Calculated properties

Within PET-OMat-S (machine-learned potential), HgZn3S2Te2 (P3m1) is found to have a cell volume V of 424.1 Å³, a number of formula units Z of 2 and a volume per atom of 26.51 Å³. NaAsNBr (R3m) was studied in r2SCAN, where its cell volume V (hexagonal axes) equals 206.5 Å³ and its number of atoms in the cell equals 12. Within r2SCAN, MnPd3Au2 (Cmmm) is found to have a cell volume V (12 atoms) of 189.0 Å³. BSe (R3m) was studied in r²SCAN+rVV10, where its cell volume V (hexagonal axes, 12 atoms) equals 195.4 Å³.